Calculated properties

compound & space group & method & remark & result \\
\hline
Al$_{6}$Pt$_{2}$NiRu$_{3}$ & #65 & DFT (r2SCAN) & - & unit-cell volume 320.4 Å³; number of atoms in the cell 24 \\
In2Ta3Te6 & R32 & r²SCAN+rVV10 & - & unit-cell volume (hexagonal axes, Z = 3) 929.9 Å³; volume per atom 28.18 Å³ \\
Zn$_{3}$SrBaO$_{5}$ & #38 & hybrid DFT (HSE06) & - & unit-cell volume 296.8 Å³; number of atoms in the cell 20; volume per atom 14.84 Å³ \\
Zn$_{3}$BeS$_{4}$ & #121 & DFT (PBEsol) & - & unit-cell volume 285.3 Å³; number of formula units Z 2 \\
MnAgO$_{2}$ & #12 & r²SCAN+U & - & unit-cell volume (Z = 2) 100.8 Å³ \\
Mn$_{3}$W$_{5}$ & #123 & PET-OMat-S (machine-learned potential) & - & unit-cell volume 114.9 Å³; number of atoms in the cell 8 \\
Cu$_{3}$V$_{4}$LuO$_{12}$ & #204 & DFT (PBEsol) & doubtful & unit-cell volume 377.8 Å³; number of formula units Z 2 \\
Ta$_{2}$O$_{5}$ & #59 & DFT (PBEsol) & - & unit-cell volume 193.5 Å³; number of atoms in the cell 14 \\
C$_{8}$H$_{6}$N$_{2}$O$_{2}$Te$_{4}$ & #2 & r²SCAN+D3(BJ) & - & unit-cell volume 320.2 Å³; number of formula units Z 1 \\
CoRbO$_{2}$ & #40 & r²SCAN+U & - & unit-cell volume (32 atoms) 586.2 Å³; volume per atom 18.32 Å³ \\
TaWMo4 & C2/m & vdW-DF2 & - & unit-cell volume (12 atoms) 206.4 Å³; volume per atom 17.20 Å³ \\
PdPtS2 & I4122 & DFT (r2SCAN) & - & unit-cell volume (16 atoms) 300.1 Å³ \\